| Formula | Symmetry | System | Functional | Remark | Result | experimental value |
|---|---|---|---|---|---|---|
| YMg2Pd3 | P4/mmm | - | r²SCAN | - | plasma energy 6.13 eV; √⟨v_F²⟩ 7.72 ×10⁵ m/s; ρλ 10.7 ×10⁻¹⁶ Ω m²; min. plasma freq. 5.92 eV; ωp,max 6.53 eV; figure of merit ρλ along the optimal transport axis 9.30 ×10⁻¹⁶ Ω m² | - |
| Hf2MoRu | P4/mmm | - | r²SCAN | - | average interband ε₂ between 800 and 2500 nm 27 | - |
| Ca2N2F | C2/c | - | r2SCAN + SOC | The undoped crystal's own electrons and holes change the coefficient by 10 μV/K or more up to 10²¹ per cm³ at 300 K, up to 10²¹ at 600 K and up to 10²¹ at 900 K, and the second set's often at heavier doping and lower temperature too. Those values, of which some even have their sign reversed, hang on the overlap, and on giving electrons and holes the same relaxation time. r2SCAN can close a real gap. HSE06 gives these bands no gap | 300 K undoped thermopower along the axis of third-highest σ 2 μV/K; 600 K undoped thermopower along the axis of third-highest σ 1 μV/K; 900 K undoped thermopower along the axis of third-highest σ 2 μV/K | - |
| ZnGaAlF6 | P312 | - | r2SCAN shifted to the HSE06 gap | - | long-wavelength limit of the optical refractive index n∞ 1.54; ε_inf 2.36; optical constant n at 589 nm 1.56; long-wavelength birefringence 0.007; refractive-index anisotropy at 589 nm 0.009; Abbe's number 35 | - |
| Bi2Sb2S3 | R-3m | - | HSE06 + SOC | - | intrinsic a-axis thermopower at room temperature -25 μV/K; intrinsic a-axis thermopower at 600 K -22 μV/K; intrinsic a-axis thermopower at 900 K -33 μV/K; thermopower S (undoped, c direction, 600 K) -16 μV/K; thermopower S (undoped, c direction, 900 K) -48 μV/K | - |
| Y3Rh2Sn3 | Cmcm | - | r²SCAN | - | unscreened Drude plasma frequency ħω_p 2.93 eV; minimum unscreened plasma energy over polarizations 2.30 eV; lowest plasmon energy 14.14 eV; fraction of incident sunlight absorbed by an opaque specimen 49 %; daylight transmittance of a 10 nm film 30 %; hyperbolic bandwidth 0.00 eV | - |
| Bi3InMo2O12 | C2/c | Bi-site Pb, lattice site 4e (0, 0.16, 0.25), growth environment where the defect forms most readily | r2SCAN with HSE06 band edges | - | E_f(q = 0, EF = E_VBM) 1.49 eV; E_f(q = -1, EF = E_VBM) 2.43 eV | - |
| SmPd2Si | Pnma | - | r²SCAN | - | elastic tensor component C11 178 GPa; elastic tensor component C12 106 GPa; elastic tensor component C13 98.6 GPa; elastic tensor component C22 222 GPa; elastic tensor component C23 93.2 GPa; elastic tensor component C33 181 GPa | - |
| Ti2VB4 | Immm | - | r²SCAN | - | Ti 3d partial density of states at the Fermi level per eV per Ti atom 0.63; V 3d partial density of states at the Fermi level per eV per V atom 0.90; B 2p partial density of states at the Fermi level per eV per B atom 0.061 | - |
| Zn3BeO4 | Pmn2_1 | native O interstitial | r2SCAN with HSE06 band edges | further charges may be stable | ZPL of the conduction-band-to-defect transition (initial charge state +1) 2.55 eV; ⟨ħω⟩ (e⁻ capture, initial q = +1) 93 meV; free-to-bound emission peak (radiative electron capture, initial q = +1) 1.97 eV; PL band width W(300 K) for electron capture by the +1 state 0.56 eV | - |
| CoMn3B2 | Fmm2 | - | PBEsol | - | net magnetization 0.4 μ_B/atom | - |
| Zr2TiVN4 | R3m | - | HSE03 | - | average DOS within approximately ±0.2 eV of the Fermi level 0.394 states/eV per atom | - |
| Sr2RhIrGe2 | Ibam | - | r2SCAN+rVV10 | - | calculated band gap 0.0 eV | - |
| CdZnS2 | Pna2_1 | - | PET-OMAD-S+D3(BJ) (machine-learned potential) | - | formation enthalpy -0.8 eV/atom | - |
| La3AcRu | C2/m | - | r²SCAN | - | optical reflectivity R at 450 nm 53 %; optical reflectivity R at 550 nm 60 %; optical reflectivity R at 633 nm 59 %; optical reflectivity R at 650 nm 59 % | - |
| Sr2Rh3O8 | C2/m | - | r2SCAN shifted to the HSE06 gap | - | index of refraction at 42° to the b-axis for a wavelength of 589 nm 1.81; refractive index n at 25° from [100] (λ = 589 nm) 2.32; refractive index at 42° from [001] at a wavelength of 589 nm 3.25 | - |
| PdGeS3 | Pnnm | - | rev-vdW-DF2 | - | formation enthalpy -0.4 eV/atom | - |
| Ag6IF12 | R-3 | - | r²SCAN | - | Ag magnetic moment 0.11 Bohr magnetons | - |
| Ba(NH3)2Se2 | P-1 | - | r2SCAN+rVV10 | - | average volume of barium atoms by Bader partitioning 26.6 Å^3; average volume of nitrogen atoms by Bader partitioning 17.5 Å^3; average volume of hydrogen atoms by Bader partitioning 4.1 Å^3; average volume of selenium atoms by Bader partitioning 34.7 Å^3 | - |
| YBi15Ti12O48 | P1 | - | r2SCAN + SOC | - | VB spin splitting 0.00 meV; conduction-band spin splitting Δc 62 meV; spin-splitting parameter α of the conduction band 0.59 eV Å | - |
| Ti3PdPt2 | Cmmm | - | r²SCAN | - | plasma energy 4.87 eV; √⟨v_F²⟩ 4.63 ×10⁵ m/s; ρλ 10.1 ×10⁻¹⁶ Ω m²; min. plasma freq. 4.23 eV; ωp,max 5.71 eV; figure of merit ρλ along the optimal transport axis 7.82 ×10⁻¹⁶ Ω m² | - |
| La2Ni | Cmcm | - | r²SCAN | - | E_hull 29 meV/atom; E_coh per atom 4.35 eV/atom; density 6.61 g/cm3 | - |
| Ti7TaC8 | Fm-3m | - | a learned potential, quasi-harmonic to first order, on a structure that the potential relaxed and DFT didn't | - | αc (300 K, MLIP) 5.3 ×10⁻⁶ K⁻¹ | - |
| Fr2AmO2F4 | C2/m | - | r²SCAN | - | atomic volume 21 Å3/atom | - |
| Ag2Co3F8 | C2/m | - | r2SCAN+U | - | Nv at room temperature 3.9e+20 cm^-3; separation of the two highest valence bands in the VBM spin channel 0.09 eV; magnitude of the VBM offset between spin channels 0.16 eV | - |
| HfPd2Cu | I4/mmm | - | r²SCAN | - | DOS at the Fermi level (SOC included) 0.37 per eV per atom | - |
| zinc-blende ZnS | F-43m | - | r²SCAN | - | formation enthalpy -1.0 eV/atom | formation enthalpy = -202.9 kJ/mol, or -1.051 eV/atom (sphalerite, 298 K) |
| ScPt2Si3 | C2/m | - | r²SCAN | - | unscreened Drude plasma frequency ħω_p 3.63 eV; minimum unscreened plasma energy over polarizations 2.27 eV; lowest plasmon energy 19.54 eV; fraction of incident sunlight absorbed by an opaque specimen 47 %; daylight transmittance of a 10 nm film 23 %; hyperbolic bandwidth 0.00 eV | - |
| orthorhombic BaPd(010) on top of tetragonal bismuth oxyselenide (101) | - | - | r2SCAN+rVV10 | - | shortest nearest-neighbour distance across the interface 2.50 Å | - |
| Na3Ca2BiO6 | Fddd | - | r²SCAN | - | F_vib including zero-point energy at 50 K 54 meV/atom; F_vib including zero-point energy at 100 K 52 meV/atom; F_vib including zero-point energy at 200 K 42 meV/atom; F_vib including zero-point energy at 298 K 24 meV/atom; F_vib including zero-point energy at 600 K -71 meV/atom; F_vib including zero-point energy at 1000 K -255 meV/atom | - |
| Sc3GaTe6 | Cmc2_1 | native Sc interstitial | r2SCAN+rVV10 with HSE06 band edges | further charges may be stable | (+3/+2) thermodynamic transition level above the valence band edge 0.12 eV; (+3/+2) thermodynamic transition level below the conduction band edge 0.94 eV; (+2/+1) thermodynamic transition level above the valence band edge 0.66 eV; (+2/+1) thermodynamic transition level below the conduction band edge 0.39 eV | - |
| ZrNb5C5 | C2/m | - | r²SCAN | - | middle principal plasma frequency normalised by the highest 0.96; α_sol (flat surface) 46 %; daylight transmittance at a film thickness of 10 nm 22 %; LSPR quality factor −ε′/ε″ (λ = 633 nm) 0.00; reflectivity at 633 nm 53 %; difference in reflectivity between polarization directions at a wavelength of 633 nm 4 points | - |